Calculated properties

Q: What does GAM give for Na2ZnSnTe4 [No. 82]?
A: The calculated smallest direct gap is 1.091 eV.

Q: What does r2SCAN meta-GGA give for Tl2UV2S6 [No. 12]?
A: The electron density of states mass is 2.7 m_e, the effective density of conduction states at 300 K is 1.1e+20 per cm³, the distance to the next conduction band of its spin is 0.35 eV, the distance to the conduction bottom of the other spin is 0.80 eV, the hole mass is 1.3 m_e and the hole density of states mass is 1.5 m_e.